We ran PET-OMAD-S (machine-learned potential) on La2PdAs2 (P63/mmc) and found that its volume of the conventional unit cell is 244.9 Å³, its number of formula units Z is 2 and its volume per atom is 24.49 Å³.
We ran SOGGA on SrIrRhO6 (P-31m) and found that its volume of the conventional unit cell (18 atoms) is 244.5 Å³.
We ran DFT-PBEsol on Ca4MnCu5Ni2As8 (I-42m) and found that its volume of the conventional unit cell is 678.1 Å³ and its number of formula units Z is 2.
We ran MACE-MPA-0 (machine-learned potential) on RbLuTe2 (P63/mmc) and found that its volume of the conventional unit cell is 294.7 Å³ and its number of atoms in the cell is 8.
We ran r2SCAN+rVV10 on Tl2AgCuI4 (I-42m) and found that its volume of the conventional unit cell is 509.8 Å³, its number of formula units Z is 2 and its volume per atom is 31.86 Å³.
When Y2ScAlN4 (R3m) is calculated with PET-OMAD-S (machine-learned potential), the volume of the conventional unit cell (hexagonal axes) is 287.3 Å³, the number of formula units Z is 3 and the volume per atom is 11.97 Å³.
We ran DFT (r2SCAN) on monoclinic Y2O3 and found that its volume of the conventional unit cell (30 atoms) is 412.5 Å³.
We ran DFT (r2SCAN) on HfMnB4 (P6/mmm) and found that its volume of the conventional unit cell is 106.6 Å³ and its number of formula units Z is 2.
We ran RPBE on SnSi4 (R-3m) and found that its volume of the conventional unit cell (hexagonal axes) is 718.6 Å³, its number of atoms in the cell is 30 and its volume per atom is 23.95 Å³.
When CsAgTc2O8 (C2/m) is calculated with DFT (r2SCAN), the volume of the conventional unit cell (24 atoms) is 425.8 Å³ and the volume per atom is 17.74 Å³.
When Ba4CoFeN4 (P21/m) is calculated with hybrid DFT (HSE06), the volume of the conventional unit cell (60 atoms) is 1355 Å³.
When NbCo2Al6 (Fmmm) is calculated with DFT (r2SCAN), the volume of the conventional unit cell is 504.8 Å³ and the number of formula units Z is 4.
When In2AlBO6 (R32) is calculated with revTPSS, the volume of the conventional unit cell (hexagonal axes, Z = 3) is 345.4 Å³.
When ZnSe (P63mc) is calculated with r2SCAN+D4, the volume of the conventional unit cell is 449.6 Å³ and the number of formula units Z is 10.
When YFe(BO3)2 (R-3) is calculated with r2SCAN+U, the volume of the conventional unit cell (hexagonal axes) is 311.7 Å³ and the number of formula units Z is 3.
When V (Im-3m) is calculated with PET-OMAD-S (machine-learned potential), the volume of the conventional unit cell is 25.88 Å³, the number of atoms in the cell is 2 and the volume per atom is 12.94 Å³.
We ran DFT (r2SCAN) on Al2SnSi2 (P3) and found that its volume of the conventional unit cell is 1707 Å³ and its number of atoms in the cell is 80.
We ran r2SCAN+rVV10 on SnWSe2Te2 (P3m1) and found that its volume of the conventional unit cell is 154.7 Å³, its number of formula units Z is 1 and its volume per atom is 25.78 Å³.
When Hf2TiZrO8 (P-42m) is calculated with PBEsol+U, the volume of the conventional unit cell is 127.3 Å³, the number of formula units Z is 1 and the volume per atom is 10.61 Å³.
We ran r2SCAN+rVV10 on BaTeSe2 (C222) and found that its volume of the conventional unit cell is 568.0 Å³, its number of formula units Z is 4 and its volume per atom is 35.50 Å³.
We ran DFT (r2SCAN) on Zr3Co3Ga3H2 (P-62m) and found that its volume of the conventional unit cell (Z = 1) is 143.0 Å³.
When HfIrBe (P-62m) is calculated with DFT (r2SCAN), the volume of the conventional unit cell is 135.5 Å³, the number of formula units Z is 3 and the volume per atom is 15.05 Å³.
When LiCeRu (Pnma) is calculated with DFT (r2SCAN), the volume of the conventional unit cell is 235.7 Å³, the number of atoms in the cell is 12 and the volume per atom is 19.64 Å³.
We ran revPBE on MgY2Te4 (P-6m2) and found that its volume of the conventional unit cell is 291.8 Å³ and its number of atoms in the cell is 7.
When Heusler Cu2ZnAl is calculated with DFT (r2SCAN), the volume of the conventional unit cell is 202.1 Å³ and the number of formula units Z is 4.
When Co2Pd3 (R-3m) is calculated with DFT (r2SCAN), the volume of the conventional unit cell (hexagonal axes, Z = 3) is 202.3 Å³ and the volume per atom is 13.49 Å³.
We ran DFT-PBEsol on Hf4VCrN4 (Cm) and found that its volume of the conventional unit cell (20 atoms) is 242.1 Å³.
We ran MACE-MPA-0 (machine-learned potential) on Ba2CuO3 (Immm) and found that its volume of the conventional unit cell is 210.2 Å³ and its number of formula units Z is 2.
When MgO (P63/m) is calculated with DFT (r2SCAN), the volume of the conventional unit cell (Z = 6) is 169.9 Å³.
We ran r2SCAN+rVV10 on RbPa3S6 (P21/m) and found that its volume of the conventional unit cell (Z = 2) is 515.2 Å³.
We ran rev-vdW-DF2 on MgGeO2 (P4mm) and found that its volume of the conventional unit cell is 62.15 Å³, its number of formula units Z is 1 and its volume per atom is 15.54 Å³.
We ran r2SCAN+U on NiMnCrO4 (C2/c) and found that its volume of the conventional unit cell (Z = 4) is 294.0 Å³.